First-principles data

Mg$_3$In$_3$Ga$_2$ (C2/m)
functional: r2SCAN
ΔE$_{hull}$: 81 meV per atom
cohesive energy per atom: 2.31 eV atom⁻¹
total density of states (TDOS) at E$_F$: 0.38 per eV per atom
unrenormalized Sommerfeld coefficient γ$_0$: 7.12 mJ/(mol K²)
density ρ: 5.35 g/cc